Simulation summary

r2SCAN predicts that ZrGe2 on Ge(111) has an interfacial energy per unit area (γ_int) of 1.08 J/m^2.
r2SCAN predicts that WSi2 on Cd2SeTe(001) has an interfacial energy per unit area (γ_int) of 2.09 J/m^2.
r2SCAN predicts that TaSi2 on Si(111), with segregated H has an interfacial energy per unit area (γ_int) of 1.82 J/m^2.
r2SCAN gives a film of VPt₃ on 6H-SiC(0001̄) an interfacial energy per unit area (γ_int) of 0.74 J/m^2.
r2SCAN predicts that a film of CaGe on InGaP₂(001) has an interfacial energy per unit area (γ_int) of -0.39 J/m^2.
r2SCAN predicts that a film of AuCu on InGaP₂(001) has an interfacial energy per unit area (γ_int) of 0.64 J/m^2.
r2SCAN gives a film of V₂AlC on c-BN(110) an interfacial energy per unit area (γ_int) of 2.37 J/m^2.
r2SCAN predicts that YAs on Si(001) has an interfacial energy per unit area (γ_int) of 1.23 J/m^2.